At the HSE06 level, HfNiGe (space group P6$_{3}$mc, no. 186) shows a cell volume V (Z = 2) of 93.09 Å³ and a volume per atom of 15.51 Å³.